formula & space group & method & shear modulus [GPa] & Young's modulus [GPa] & Poisson ratio & density [g/cm³] & hydrostatic bulk modulus [GPa] & universal anisotropy index \\
\hline
YCoZn2 & Cmcm & DFT (r2SCAN) & 36.7 & 95.1 & 0.30 & 6.76 & 75.2 & 1.6 \\